Calculated properties

DFT (r2SCAN) predicts that rhombohedral intermetallic Li3CoNiGa3 (R3m, no. 160) has a cell volume (hexagonal axes) of 298.6 Å³ and a number of atoms in the cell of 24.
HISS predicts that tetragonal intermetallic Zr2Sn (I4/mmm, no. 139) has a unit cell volume of 133.3 Å³, a number of formula units Z of 2 and a volume per atom of 22.22 Å³.
DFT (r2SCAN) gives orthorhombic Ga2Al2N3Sb (Amm2, no. 38) a cell volume of 254.4 Å³ and a number of formula units Z of 2.
r2SCAN+rVV10 gives tetragonal barium bismuth sulfide Ba8Bi5S (I-4, no. 82) a unit cell volume of 1142 Å³ and a number of atoms in the cell of 28.
DFT-PBEsol predicts that Sn2SiGeO8 (P1) has a unit cell volume of 217.2 Å³ and a number of formula units Z of 1.
DFT-PBEsol gives NiRu (R-3m) a unit-cell volume (hexagonal axes, Z = 3) of 72.21 Å³ and a volume per atom of 12.04 Å³.
PBE+D3(BJ) predicts that monoclinic zirconium vanadium sulfide Zr3VS8 (P2/m, no. 10) has a cell volume V (12 atoms) of 244.2 Å³.
hybrid DFT (HSE06) gives cubic barium aluminum tantalum oxide Ba2AlTaO6 (Fm-3m, no. 225) a unit cell volume of 504.0 Å³ and a number of formula units Z of 4.
hybrid DFT (HSE06) gives LaRhGe (P-6m2) a unit cell volume (3 atoms) of 66.30 Å³.
DFT-PBE predicts that α-CuAlBr4 (P-42c, no. 112) has a unit cell volume (Z = 2) of 379.1 Å³.
r2SCAN+rVV10 gives rhombohedral Sb2Po2Se (R-3m, no. 166) a volume of the unit cell (hexagonal axes, 15 atoms) of 482.6 Å³.
MACE-MPA-0 (machine-learned potential) gives tetragonal cadmium magnesium oxide Cd4MgO5 (I4/m, no. 87) a volume of the conventional unit cell of 257.1 Å³, a number of formula units Z of 2 and a volume per atom of 12.85 Å³.